When YPd5Si2 (Immm) is calculated with DFT (r2SCAN), the field gradient Vzz (Y) is -4.24 ×10²¹ V/m², the field gradient's asymmetry (Y) is 0.64, the field gradient Vzz (Si) is 3.02 ×10²¹ V/m² and the field gradient's asymmetry (Si) is 0.01. We ran DFT (r2SCAN) on Bi2CmO4At (P4/mmm) and found that its field gradient Vzz (Bi) is -17.5 ×10²¹ V/m², its field gradient's asymmetry (Bi) is 0.00, its quadrupole coupling size (Bi) is 178 MHz, its highest NQR line (Bi) is 29.7 MHz, its field gradient Vzz (O) is 7.05 ×10²¹ V/m² and its field gradient's asymmetry (O) is 0.79. We ran r2SCAN+rVV10 on C5H9NO2 (P212121) and found that its field gradient Vzz (N) is -5.41 ×10²¹ V/m², its field gradient's asymmetry (N) is 0.37, its quadrupole coupling size (N) is 2.67 MHz and its highest NQR line (N) is 2.25 MHz. When Pd3RhLa6 (P21/c) is calculated with DFT (r2SCAN), the field gradient Vzz (Rh) is 5.51 ×10²¹ V/m² and the field gradient's asymmetry (Rh) is 0.28. When Zn5Ir2Ca (Immm) is calculated with DFT (r2SCAN), the field gradient Vzz (Ca) is 4.57 ×10²¹ V/m², the field gradient's asymmetry (Ca) is 0.13, the quadrupole coupling size (Ca) is 4.51 MHz and the highest NQR line (Ca) is 0.964 MHz. We ran r2SCAN+U on hexagonal CsNiF3 (P63/mmc) and found that its field gradient Vzz (Cs) is 4.60 ×10²¹ V/m², its field gradient's asymmetry (Cs) is 0.00, its quadrupole coupling size (Cs) is 0.381 MHz, its highest NQR line (Cs) is 0.082 MHz, its field gradient Vzz (Ni) is -0.33 ×10²¹ V/m² and its field gradient's asymmetry (Ni) is 0.00. When Ca3PI3 (I4132) is calculated with r2SCAN+rVV10, the field gradient Vzz (I) is 8.95 ×10²¹ V/m², the field gradient's asymmetry (I) is 0.47, the quadrupole coupling size (I) is 149 MHz and the highest NQR line (I) is 43.0 MHz. When Ni3CoY2As4 (P-4m2) is calculated with DFT (r2SCAN), the field gradient Vzz (Y) is 0.71 ×10²¹ V/m², the field gradient's asymmetry (Y) is 0.65, the field gradient Vzz (Co) is -5.12 ×10²¹ V/m², the field gradient's asymmetry (Co) is 0.00, the quadrupole coupling size (Co) is 52.0 MHz and the highest NQR line (Co) is 11.1 MHz. We ran r2SCAN+U+rVV10 on CsCuMn2I8 (P-3) and found that its field gradient Vzz (Cs) is 0.05 ×10²¹ V/m², its field gradient's asymmetry (Cs) is 0.00, its quadrupole coupling size (Cs) is 0.0040 MHz, its highest NQR line (Cs) is 0.0009 MHz, its field gradient Vzz (Cu) is -0.36 ×10²¹ V/m² and its field gradient's asymmetry (Cu) is 0.00. When AuSb2P (Pmm2) is calculated with DFT (r2SCAN), the field gradient Vzz (P) is 1.32 ×10²¹ V/m² and the field gradient's asymmetry (P) is 0.77. We ran r2SCAN+rVV10 on Ca5BaAs4 (C2/m) and found that its field gradient Vzz (Ba) is 14.7 ×10²¹ V/m², its field gradient's asymmetry (Ba) is 0.34, its quadrupole coupling size (Ba) is 83.6 MHz and its highest NQR line (Ba) is 42.6 MHz. When In2FeLa6 (I4/mmm) is calculated with DFT (r2SCAN), the field gradient Vzz (Fe) is -11.3 ×10²¹ V/m², the field gradient's asymmetry (Fe) is 0.00, the field gradient Vzz (In) is -0.63 ×10²¹ V/m², the field gradient's asymmetry (In) is 0.00, the quadrupole coupling size (In) is 11.8 MHz and the highest NQR line (In) is 1.97 MHz. We ran DFT (r2SCAN) on NiFeTi2 (P4/mmm) and found that its field gradient Vzz (Ti) is 0.65 ×10²¹ V/m², its field gradient's asymmetry (Ti) is 0.00, its quadrupole coupling size (Ti) is 3.87 MHz, its highest NQR line (Ti) is 0.829 MHz, its field gradient Vzz (Fe) is 0.69 ×10²¹ V/m² and its field gradient's asymmetry (Fe) is 0.00. When RuGd7I12 (R-3) is calculated with r2SCAN+rVV10, the field gradient Vzz (Ru) is -12.8 ×10²¹ V/m², the field gradient's asymmetry (Ru) is 0.01, the quadrupole coupling size (Ru) is 142 MHz and the highest NQR line (Ru) is 42.7 MHz. We ran r2SCAN+rVV10 on Ba3Zn2Sb2As2 (C2/m) and found that its field gradient Vzz (Zn) is 1.82 ×10²¹ V/m², its field gradient's asymmetry (Zn) is 0.40, its quadrupole coupling size (Zn) is 5.36 MHz, its highest NQR line (Zn) is 1.56 MHz, its field gradient Vzz (Sb) is 36.0 ×10²¹ V/m² and its field gradient's asymmetry (Sb) is 0.52. We ran r2SCAN+U on CsMn2P6O18 (P-1) and found that its field gradient Vzz (Cs) is 6.48 ×10²¹ V/m², its field gradient's asymmetry (Cs) is 0.31, its quadrupole coupling size (Cs) is 0.537 MHz and its highest NQR line (Cs) is 0.114 MHz.